{"compound": "Rb₂ReI₆", "space_group": "Fm-3m, #225", "method": "r2SCAN", "remark": "not the ground state", "E_form [eV/atom]": -1.00}
{"compound": "MnSbSe₂", "space_group": "P2₁/m, #11", "method": "r2SCAN+rVV10", "mean atoms-in-molecules (AIM) basin volume for Mn [Å^3]": 11.2, "mean atoms-in-molecules (AIM) basin volume for Sb [Å^3]": 32.0, "mean atoms-in-molecules (AIM) basin volume for Se [Å^3]": 28.1}
{"compound": "NdPdScTe₃", "space_group": "P2₁/m, #11", "method": "r2SCAN+rVV10", "electronic density of states at the Fermi level N(EF) [per eV per atom]": 0.063}
{"compound": "Ta₃VGa₂C₂", "space_group": "P3m1, #156", "method": "r2SCAN", "partial DOS of Ta 5d states at EF per eV and Ta atom": 0.53, "partial DOS of V 3d states at EF per eV and V atom": 1.01, "partial DOS of Ga 4s states at EF per eV and Ga atom": 0.006, "partial DOS of Ga 4p states at EF per eV and Ga atom": 0.12, "partial DOS of C 2p states at EF per eV and C atom": 0.058}
{"compound": "Mg2Zr3TaN6", "space_group": "C2/m", "method": "r2SCAN", "Ta NQCC (absolute value) [MHz]": 574, "highest Ta NQR frequency [MHz]": 115}
{"compound": "NbMnPt₂", "space_group": "P4/mmm, #123", "method": "r2SCAN", "Mn NQCC (absolute value) [MHz]": 10.2, "highest Mn NQR frequency [MHz]": 3.06}
{"compound": "CsHg2F5", "space_group": "Immm", "method": "r2SCAN", "energy offset between the first and second valence bands [eV]": 0.29}
{"compound": "w-aluminum nitride", "system": "nearest-neighbor Hᵢ–Mg_Al pair", "method": "r2SCAN", "(+/0) level relative to the valence band maximum [eV]": -0.20, "(0/2-) level relative to the valence band maximum [eV]": 3.39}
{"compound": "BaZn2Si2O7", "space_group": "Cmcm", "system": "Ba 3d5/2 core level", "method": "HSE06", "binding energy relative to the valence band maximum [eV]": 773.60}
{"compound": "Sr2Rh3Sn", "space_group": "R-3m", "system": "neutral Rh vacancy, 24-atom cell, from the pure elements", "method": "r2SCAN", "energy of formation [eV]": 1.05}
{"compound": "Sr2CeO4", "space_group": "Pbam", "system": "at 600 K", "method": "r2SCAN", "upper cut-off frequency enclosing 50% of the integrated spectral thermal conductivity κ(ω) [cm⁻¹]": 62, "upper cut-off frequency enclosing 90% of the integrated spectral thermal conductivity κ(ω) [cm⁻¹]": 172}
{"compound": "Rb2Tl2SnCl6", "space_group": "C2/m", "method": "r2SCAN+rVV10", "electric field gradient (EFG) Vzz at rubidium nuclei [×10²¹ V/m²]": -2.51, "quadrupole asymmetry parameter for rubidium": 0.81, "Rb NQCC (absolute value) [MHz]": 8.10, "highest Rb NQR frequency [MHz]": 4.47, "electric field gradient (EFG) Vzz at thallium nuclei [×10²¹ V/m²]": 2.22, "quadrupole asymmetry parameter for thallium": 0.12}